Formula & Symmetry & System & Functional & FWHM of the defect emission band at room temperature [eV] & Huang-Rhys factor of the defect \\
\hline
MgV$_2$O$_6$ & #12 & Hf on the vanadium site ($\mathrm{Hf_{V}}$) & the study of a defect (r2SCAN, along one configuration coordinate) & 0.56 & 14.6 \\